First-principles data

DFT (r2SCAN) run on Nb4Co2N (No. 227) (remark: metallic, and in good metals electrons carry most of the heat) finished: K/μ = 2.24, longitudinal acoustic velocity = 6.55 km/s, transverse sound velocity = 3.47 km/s, mean sound velocity vm = 3.88 km/s, Debye temp. = 479 K, amorphous limit of the lattice thermal conductivity = 1.3 W m-1 K-1
r2SCAN+U run on Sr2Mn(BO3)2 (No. 12) finished: K/μ = 2.19, longitudinal acoustic velocity = 6.22 km/s, transverse sound velocity = 3.32 km/s, mean sound velocity vm = 3.71 km/s, Debye temp. = 484 K, amorphous limit of the lattice thermal conductivity = 1.4 W m-1 K-1
DFT (r2SCAN) run on Ca2(AsO4)Cl (Pbcm) finished: K/μ = 1.61, longitudinal acoustic velocity = 5.86 km/s, transverse sound velocity = 3.42 km/s, mean sound velocity vm = 3.79 km/s, Debye temp. = 453 K, amorphous limit of the lattice thermal conductivity = 1.1 W m-1 K-1
DFT (r2SCAN) run on Tb8CoGa3 (No. 186) finished: K/μ = 1.95, longitudinal acoustic velocity = 3.36 km/s, transverse sound velocity = 1.85 km/s, mean sound velocity vm = 2.06 km/s, Debye temp. = 210 K, amorphous limit of the lattice thermal conductivity = 0.46 W m-1 K-1
DFT (r2SCAN) run on HfNiCuAl (P-3m1) (remark: metallic, and in good metals electrons carry most of the heat) finished: K/μ = 1.85, longitudinal acoustic velocity = 5.36 km/s, transverse sound velocity = 3.00 km/s, mean sound velocity vm = 3.34 km/s, Debye temp. = 407 K, amorphous limit of the lattice thermal conductivity = 1.1 W m-1 K-1
DFT (r2SCAN) run on BaSr2IrO5 (No. 71) finished: K/μ = 2.00, longitudinal acoustic velocity = 5.37 km/s, transverse sound velocity = 2.94 km/s, mean sound velocity vm = 3.28 km/s, Debye temp. = 394 K, amorphous limit of the lattice thermal conductivity = 1.0 W m-1 K-1
DFT (r2SCAN) run on WFeB2 (No. 38) (remark: metallic, and in good metals electrons carry most of the heat) finished: K/μ = 1.65, longitudinal acoustic velocity = 6.66 km/s, transverse sound velocity = 3.85 km/s, mean sound velocity vm = 4.28 km/s, Debye temp. = 604 K, amorphous limit of the lattice thermal conductivity = 1.8 W m-1 K-1
DFT (r2SCAN) run on LuBiO3 (C2/c) finished: K/μ = 1.64, longitudinal acoustic velocity = 3.90 km/s, transverse sound velocity = 2.26 km/s, mean sound velocity vm = 2.51 km/s, Debye temp. = 299 K, amorphous limit of the lattice thermal conductivity = 0.75 W m-1 K-1
DFT (r2SCAN) run on PrPtF7 (No. 14) finished: K/μ = 1.76, longitudinal acoustic velocity = 3.76 km/s, transverse sound velocity = 2.14 km/s, mean sound velocity vm = 2.38 km/s, Debye temp. = 284 K, amorphous limit of the lattice thermal conductivity = 0.72 W m-1 K-1
r2SCAN+U run on cesium cobaltinitrite (No. 202) finished: K/μ = 1.93, longitudinal acoustic velocity = 3.16 km/s, transverse sound velocity = 1.75 km/s, mean sound velocity vm = 1.95 km/s, Debye temp. = 230 K, amorphous limit of the lattice thermal conductivity = 0.58 W m-1 K-1
DFT (r2SCAN) run on Be2Ge2AsP3 (No. 5) finished: K/μ = 1.29, longitudinal acoustic velocity = 6.82 km/s, transverse sound velocity = 4.21 km/s, mean sound velocity vm = 4.65 km/s, Debye temp. = 528 K, amorphous limit of the lattice thermal conductivity = 1.2 W m-1 K-1
DFT (r2SCAN) run on La3Mg3IrAu2 (No. 189) (remark: metallic, and in good metals electrons carry most of the heat) finished: K/μ = 3.31, longitudinal acoustic velocity = 3.39 km/s, transverse sound velocity = 1.57 km/s, mean sound velocity vm = 1.77 km/s, Debye temp. = 181 K, amorphous limit of the lattice thermal conductivity = 0.43 W m-1 K-1
DFT (r2SCAN) run on La2MnGa6 (Fm-3m) (remark: metallic, and in good metals electrons carry most of the heat) finished: K/μ = 1.57, longitudinal acoustic velocity = 4.38 km/s, transverse sound velocity = 2.57 km/s, mean sound velocity vm = 2.85 km/s, Debye temp. = 310 K, amorphous limit of the lattice thermal conductivity = 0.71 W m-1 K-1
DFT (r2SCAN) run on MgMo2Rh3 (P4/mmm) (remark: metallic, and in good metals electrons carry most of the heat) finished: K/μ = 1.86, longitudinal acoustic velocity = 5.97 km/s, transverse sound velocity = 3.34 km/s, mean sound velocity vm = 3.72 km/s, Debye temp. = 453 K, amorphous limit of the lattice thermal conductivity = 1.2 W m-1 K-1
DFT (r2SCAN) run on AuP2 (No. 65) (remark: metallic, and in good metals electrons carry most of the heat) finished: K/μ = 4.11, longitudinal acoustic velocity = 4.10 km/s, transverse sound velocity = 1.76 km/s, mean sound velocity vm = 1.99 km/s, Debye temp. = 221 K, amorphous limit of the lattice thermal conductivity = 0.59 W m-1 K-1
DFT (r2SCAN) run on LaAuAl6 (No. 123) (remark: metallic, and in good metals electrons carry most of the heat) finished: K/μ = 1.91, longitudinal acoustic velocity = 5.32 km/s, transverse sound velocity = 2.95 km/s, mean sound velocity vm = 3.29 km/s, Debye temp. = 360 K, amorphous limit of the lattice thermal conductivity = 0.84 W m-1 K-1
DFT (r2SCAN) run on U2Co3Si (P63/mmc) (remark: metallic, and in good metals electrons carry most of the heat) finished: K/μ = 2.19, longitudinal acoustic velocity = 4.72 km/s, transverse sound velocity = 2.51 km/s, mean sound velocity vm = 2.81 km/s, Debye temp. = 346 K, amorphous limit of the lattice thermal conductivity = 0.93 W m-1 K-1
DFT (r2SCAN) run on Sr3UN4 (P2/c) finished: K/μ = 1.82, longitudinal acoustic velocity = 5.22 km/s, transverse sound velocity = 2.94 km/s, mean sound velocity vm = 3.27 km/s, Debye temp. = 377 K, amorphous limit of the lattice thermal conductivity = 0.93 W m-1 K-1
DFT (r2SCAN) run on TiIr4Zn2Sn (P4/mmm) (remark: metallic, and in good metals electrons carry most of the heat) finished: K/μ = 3.32, longitudinal acoustic velocity = 4.65 km/s, transverse sound velocity = 2.16 km/s, mean sound velocity vm = 2.43 km/s, Debye temp. = 296 K, amorphous limit of the lattice thermal conductivity = 0.83 W m-1 K-1
r2SCAN+U+rVV10 run on cesium chromium trichloride (No. 15) finished: K/μ = 2.07, longitudinal acoustic velocity = 3.00 km/s, transverse sound velocity = 1.63 km/s, mean sound velocity vm = 1.81 km/s, Debye temp. = 179 K, amorphous limit of the lattice thermal conductivity = 0.38 W m-1 K-1
DFT (r2SCAN) run on Ca2SnS3 (No. 164) finished: K/μ = 1.61, longitudinal acoustic velocity = 5.68 km/s, transverse sound velocity = 3.31 km/s, mean sound velocity vm = 3.67 km/s, Debye temp. = 380 K, amorphous limit of the lattice thermal conductivity = 0.83 W m-1 K-1
DFT (r2SCAN) run on TiCrMn (No. 74) (remark: metallic, and in good metals electrons carry most of the heat) finished: K/μ = 1.76, longitudinal acoustic velocity = 6.20 km/s, transverse sound velocity = 3.52 km/s, mean sound velocity vm = 3.92 km/s, Debye temp. = 492 K, amorphous limit of the lattice thermal conductivity = 1.3 W m-1 K-1
DFT (r2SCAN) run on Mg2Pt2Al3 (C2/m) (remark: metallic, and in good metals electrons carry most of the heat) finished: K/μ = 1.78, longitudinal acoustic velocity = 5.07 km/s, transverse sound velocity = 2.87 km/s, mean sound velocity vm = 3.20 km/s, Debye temp. = 369 K, amorphous limit of the lattice thermal conductivity = 0.91 W m-1 K-1
r2SCAN+rVV10 run on bismuth pentafluoride (No. 15) finished: K/μ = 1.58, longitudinal acoustic velocity = 2.66 km/s, transverse sound velocity = 1.56 km/s, mean sound velocity vm = 1.73 km/s, Debye temp. = 212 K, amorphous limit of the lattice thermal conductivity = 0.55 W m-1 K-1